| formula | symmetry | theory | result |
|---|---|---|---|
| HfMo3C2N2 | #164 | PBEsol | conventional cell volume 84.16 Å³; number of formula units Z 1 |
| wurtzite zinc monosulfide | - | r2SCANh | conventional cell volume 78.40 Å³; number of atoms in the cell 4 |
| Ga3P4H3 | #36 | HSEsol | conventional cell volume 667.2 Å³; number of formula units Z 4 |
| Mg2CdBN3 | P63/mmc | r²SCAN | conventional cell volume (14 atoms) 192.1 Å³ |